DFT results

Compound  Symmetry  Functional  Result
LaBi3O2Se4  R3m, No. 160  HSE06+D3  unit-cell volume (hexagonal axes, 30 atoms) 698.7 Å³; volume per atom 23.29 Å³
HfTeSe  C2/m, No. 12  r2SCAN+rVV10  unit-cell volume (12 atoms) 339.5 Å³
HfTa2Zn3  P4/mmm, No. 123  LDA  unit cell volume 93.46 Å³; number of formula units Z 1
Rb2AgCuTe2  P-6m2, No. 187  vdW-DF-cx  volume of the unit cell (6 atoms) 189.6 Å³